DFT results

At the r²SCAN level, monoclinic calcium lanthanum palladium oxide CaLa2PdO6 [P21/c, #14] (temperature: 300 K) shows a lattice thermal conductivity within one 100 nm grain (a) of 2.3 W/(m K), a lattice thermal conductivity within one 100 nm grain (b) of 2.1 W/(m K) and a lattice thermal conductivity within one 100 nm grain (c) of 2.3 W/(m K).

According to r²SCAN, trigonal BTGS [P321, #150] (temperature: 300 K) has a lattice thermal conductivity within one 100 nm grain (a) of 1.7 W/(m K), a lattice thermal conductivity within one 100 nm grain (b) of 1.7 W/(m K) and a lattice thermal conductivity within one 100 nm grain (c) of 2.7 W/(m K).

According to r2SCAN+rVV10, rhombohedral barium iron uranium sulfide Ba3FeUS6 [R-3c, #167] (temperature: 300 K) has a lattice thermal conductivity within one 100 nm grain (a) of 0.95 W/(m K), a lattice thermal conductivity within one 100 nm grain (b) of 0.95 W/(m K) and a lattice thermal conductivity within one 100 nm grain (c) of 1.4 W/(m K).

At the r²SCAN level, tetragonal calcium gold fluoride CaAu2F8 [I422, #97] (temperature: 300 K) shows a lattice thermal conductivity within one 100 nm grain (a) of 1.6 W/(m K), a lattice thermal conductivity within one 100 nm grain (b) of 1.6 W/(m K) and a lattice thermal conductivity within one 100 nm grain (c) of 2.4 W/(m K).

At the r2SCAN+U level, monoclinic CaFe3O13P3 [P21/m, #11] (temperature: 600 K) shows a lattice thermal conductivity within one 100 nm grain (a) of 1.2 W/(m K), a lattice thermal conductivity within one 100 nm grain (b) of 2.2 W/(m K) and a lattice thermal conductivity within one 100 nm grain (c) of 1.2 W/(m K).

According to r²SCAN, orthorhombic calcium orthoplumbate [Pbam, #55] (temperature: 300 K) has a lattice thermal conductivity within one 100 nm grain (a) of 3.8 W/(m K), a lattice thermal conductivity within one 100 nm grain (b) of 3.9 W/(m K) and a lattice thermal conductivity within one 100 nm grain (c) of 8.0 W/(m K).

At the r2SCAN+U level, CoCO3 [Pnma] (at 600 K) shows a lattice thermal conductivity within one 100 nm grain (a) of 2.7 W/(m K), a lattice thermal conductivity within one 100 nm grain (b) of 3.3 W/(m K) and a lattice thermal conductivity within one 100 nm grain (c) of 2.7 W/(m K).

At the r²SCAN level, monoclinic ZrK2Ge2O7 [C2/c, #15] (temperature: 600 K) shows a lattice thermal conductivity within one 100 nm grain (a) of 1.4 W/(m K), a lattice thermal conductivity within one 100 nm grain (b) of 1.4 W/(m K) and a lattice thermal conductivity within one 100 nm grain (c) of 1.3 W/(m K).

At the r²SCAN level, triclinic gold scandium oxide AuSc3O6 [P-1, #2] (temperature: 300 K) shows a lattice thermal conductivity within one 100 nm grain (a) of 5.9 W/(m K), a lattice thermal conductivity within one 100 nm grain (b) of 5.2 W/(m K) and a lattice thermal conductivity within one 100 nm grain (c) of 3.9 W/(m K).

At the r2SCAN+U level, orthorhombic Na2CaVO9P2 [Pnma, #62] (temperature: 300 K) shows a lattice thermal conductivity within one 100 nm grain (a) of 2.0 W/(m K), a lattice thermal conductivity within one 100 nm grain (b) of 2.5 W/(m K) and a lattice thermal conductivity within one 100 nm grain (c) of 1.8 W/(m K).

At the r²SCAN level, BiMgIrO6 [P-31c] (at 300 K) shows a lattice thermal conductivity within one 100 nm grain (a) of 4.4 W/(m K), a lattice thermal conductivity within one 100 nm grain (b) of 4.4 W/(m K) and a lattice thermal conductivity within one 100 nm grain (c) of 2.0 W/(m K).

At the r2SCAN+rVV10 level, rhombohedral rubidium samarium telluride RbSmTe2 [R-3m, #166] (temperature: 300 K) shows a lattice thermal conductivity within one 100 nm grain (a) of 2.4 W/(m K), a lattice thermal conductivity within one 100 nm grain (b) of 2.4 W/(m K) and a lattice thermal conductivity within one 100 nm grain (c) of 1.5 W/(m K).

According to r²SCAN, trigonal zinc(II) oxide [P3m1, #156] (temperature: 300 K) has a lattice thermal conductivity within one 100 nm grain (a) of 20 W/(m K), a lattice thermal conductivity within one 100 nm grain (b) of 20 W/(m K) and a lattice thermal conductivity within one 100 nm grain (c) of 17 W/(m K).

At the r2SCAN+rVV10 level, Ba3Zn2P4 [C2/m] (at 300 K) shows a lattice thermal conductivity within one 100 nm grain (a) of 1.4 W/(m K), a lattice thermal conductivity within one 100 nm grain (b) of 2.1 W/(m K) and a lattice thermal conductivity within one 100 nm grain (c) of 1.3 W/(m K).

According to r²SCAN, monoclinic calcium lanthanum platinum oxide CaLa2PtO6 [P21/c, #14] (temperature: 300 K) has a lattice thermal conductivity within one 100 nm grain (a) of 2.5 W/(m K), a lattice thermal conductivity within one 100 nm grain (b) of 2.3 W/(m K) and a lattice thermal conductivity within one 100 nm grain (c) of 2.4 W/(m K).

At the r²SCAN level, orthorhombic calcium selenate [Cmce, #64] (temperature: 300 K) shows a lattice thermal conductivity within one 100 nm grain (a) of 3.3 W/(m K), a lattice thermal conductivity within one 100 nm grain (b) of 2.3 W/(m K) and a lattice thermal conductivity within one 100 nm grain (c) of 3.4 W/(m K).

At the r²SCAN level, monoclinic lanthanum yttrium scandium oxide La3YSc4O12 [Pm, #6] (temperature: 300 K) shows a lattice thermal conductivity within one 100 nm grain (a) of 2.6 W/(m K), a lattice thermal conductivity within one 100 nm grain (b) of 2.5 W/(m K) and a lattice thermal conductivity within one 100 nm grain (c) of 2.4 W/(m K).

At the r2SCAN+rVV10 level, triclinic Al2ZnTe2Se2 [P1, #1] (temperature: 300 K) shows a lattice thermal conductivity within one 100 nm grain (a) of 3.4 W/(m K), a lattice thermal conductivity within one 100 nm grain (b) of 3.6 W/(m K) and a lattice thermal conductivity within one 100 nm grain (c) of 4.1 W/(m K).

According to r²SCAN, monoclinic TbCl2F [C2/c, #15] (temperature: 300 K) has a lattice thermal conductivity within one 100 nm grain (a) of 2.1 W/(m K), a lattice thermal conductivity within one 100 nm grain (b) of 1.6 W/(m K) and a lattice thermal conductivity within one 100 nm grain (c) of 2.4 W/(m K).

According to r²SCAN, rhombohedral strontium holmium rhodium oxide Sr3HoRhO6 [R-3c, #167] (temperature: 600 K) has a lattice thermal conductivity within one 100 nm grain (a) of 1.9 W/(m K), a lattice thermal conductivity within one 100 nm grain (b) of 1.9 W/(m K) and a lattice thermal conductivity within one 100 nm grain (c) of 3.2 W/(m K).

At the r²SCAN level, orthorhombic silver bismuth ruthenium oxide AgBi2RuO8 [Cmmm, #65] (temperature: 300 K) (remark: metallic, and in good metals electrons carry most of the heat; the lattice part leaves out scattering by electrons, so may be too high) shows a lattice thermal conductivity within one 100 nm grain (a) of 6.3 W/(m K), a lattice thermal conductivity within one 100 nm grain (b) of 4.8 W/(m K) and a lattice thermal conductivity within one 100 nm grain (c) of 5.2 W/(m K).

At the r2SCAN+rVV10 level, orthorhombic AlBa3S4Br [Pnma, #62] (temperature: 300 K) shows a lattice thermal conductivity within one 100 nm grain (a) of 0.66 W/(m K), a lattice thermal conductivity within one 100 nm grain (b) of 0.81 W/(m K) and a lattice thermal conductivity within one 100 nm grain (c) of 0.67 W/(m K).

At the r2SCAN+rVV10 level, orthorhombic SmCsSiS4 [P212121, #19] (temperature: 600 K) shows a lattice thermal conductivity within one 100 nm grain (a) of 0.50 W/(m K), a lattice thermal conductivity within one 100 nm grain (b) of 0.73 W/(m K) and a lattice thermal conductivity within one 100 nm grain (c) of 0.29 W/(m K).

At the r²SCAN level, monoclinic neodymium holmium sulfide NdHo3S6 [P21/m, #11] (temperature: 600 K) shows a lattice thermal conductivity within one 100 nm grain (a) of 1.1 W/(m K), a lattice thermal conductivity within one 100 nm grain (b) of 1.8 W/(m K) and a lattice thermal conductivity within one 100 nm grain (c) of 1.3 W/(m K).